Calculations on tetragonal KSrH3 (space group #129) with PBE yield a cell volume of 181.4 Å³ and a number of atoms in the cell of 10.
Calculations on cubic UGe3 (space group #221) with CHGNet 0.3.0 (machine-learned potential) yield a cell volume V of 75.05 Å³ and a number of atoms in the cell of 4.
Calculations on ThSc2Co9 (space group R-3m) with r2SCAN yield a volume of the conventional unit cell (hexagonal axes, Z = 3) of 501.8 Å³.
Calculations on Ba2AsTe (space group R-3m) with PBE yield a volume of the conventional unit cell (hexagonal axes) of 493.0 Å³ and a number of formula units Z of 3.
Calculations on monoclinic Sn6S3SeTe2 (space group #12) with PET-MAD-S 1.6 (machine-learned potential) yield a unit cell volume of 668.0 Å³ and a number of formula units Z of 2.
Calculations on hexagonal IrB3 (space group #194) with r2SCAN yield a unit cell volume of 68.24 Å³ and a number of atoms in the cell of 8.
With LDA, we obtain for trigonal HfMoCAs (space group #156) a unit cell volume of 55.60 Å³ and a number of atoms in the cell of 4.
Calculations on Au2AgZn (space group R-3m) with r²SCAN+D3(BJ) yield a conventional cell volume (hexagonal axes, Z = 3) of 196.2 Å³ and a volume per atom of 16.35 Å³.
Calculations on Tl3VSe4 (space group I-43m) with PBEsol yield a conventional cell volume of 447.4 Å³ and a number of atoms in the cell of 16.
With MACE-MPA-0 (machine-learned potential), we obtain for monoclinic Mg2Ge2As3P (space group #5) a volume of the conventional unit cell of 395.1 Å³ and a number of atoms in the cell of 16.
With PBEsol, we obtain for LaCu2BiO2Se2 (space group P4mm) a conventional cell volume of 137.2 Å³ and a number of formula units Z of 1.
Calculations on rhombohedral Ge3N2 (space group #166) with PBE yield a volume of the unit cell (hexagonal axes) of 194.7 Å³ and a number of formula units Z of 3.
Calculations on trigonal B6N3Sb2P (space group #157) with r²SCAN+SOC yield a cell volume V (12 atoms) of 130.1 Å³ and a volume per atom of 10.85 Å³.
Calculations on tetragonal AgCu3Al3 (space group #107) with HSE06 yield a unit cell volume of 196.1 Å³ and a number of atoms in the cell of 14.
With WC, we obtain for cubic Ba2IrZnO6 (space group #225) a unit-cell volume of 523.3 Å³, a number of atoms in the cell of 40 and a volume per atom of 13.08 Å³.
Calculations on tetragonal Zr2CoCuSn2 (space group #122) with r2SCAN yield a cell volume (Z = 4) of 464.4 Å³.
Calculations on LiRhSi2 (space group P4/nmm) with SevenNet-l3i5 (machine-learned potential) yield a unit cell volume of 111.9 Å³, a number of formula units Z of 2 and a volume per atom of 13.99 Å³.
Calculations on trigonal LaCuTe2 (space group #156) with r²SCAN+rVV10 yield a volume of the conventional unit cell (Z = 1) of 121.3 Å³.
With PBEsol, we obtain for Mg4ZnS3Se2 (space group R3m) a cell volume V (hexagonal axes) of 696.6 Å³ and a number of formula units Z of 3.
With PBEsol, we obtain for tetragonal AuReO4 (space group #88) a unit cell volume of 325.6 Å³ and a number of formula units Z of 4.
Calculations on trigonal K4PtIn2 (space group #164) with r²SCAN+rVV10 yield a conventional cell volume (7 atoms) of 339.9 Å³.
With SG4, we obtain for Cu2CdSnTe4 (space group Fmm2) a unit cell volume (Z = 4) of 940.7 Å³ and a volume per atom of 29.40 Å³.
Calculations on monoclinic CsLiPuBr5 (space group #15) with r²SCAN+rVV10 yield a unit-cell volume of 1179 Å³ and a number of formula units Z of 4.
Calculations on cubic IrPt3Sn8 (space group #221) with HSE06 yield a volume of the conventional unit cell (12 atoms) of 264.5 Å³.
With MS1, we obtain for tetragonal Sr2BaIn (space group #99) a unit cell volume of 191.3 Å³ and a number of formula units Z of 1.
Calculations on trigonal Mg4STe3 (space group #156) with PET-OMat-S (machine-learned potential) yield a volume of the unit cell of 251.2 Å³, a number of formula units Z of 1 and a volume per atom of 31.40 Å³.
With r2SCAN, we obtain for cubic PbVS3 (space group #221) a cell volume (Z = 1) of 100.9 Å³.
Calculations on ZnTe (space group F-43m) with PET-MAD-S 1.6 (machine-learned potential) yield a unit-cell volume (Z = 4) of 228.2 Å³.
With LDA, we obtain for Al6As4SbP (space group C222) a cell volume of 547.8 Å³ and a number of formula units Z of 2.
With r2SCAN, we obtain for hexagonal Zr6FeIn2 (space group #189) a cell volume of 193.5 Å³ and a number of atoms in the cell of 9.
With PBEsol, we obtain for Sr2ZrTiO6 (space group P4/mmm) a cell volume V of 129.7 Å³ and a number of formula units Z of 1.
Calculations on monoclinic Al4Si2SeS (space group #5) with PET-OMAD-S (machine-learned potential) yield a unit cell volume of 358.0 Å³, a number of atoms in the cell of 16 and a volume per atom of 22.37 Å³.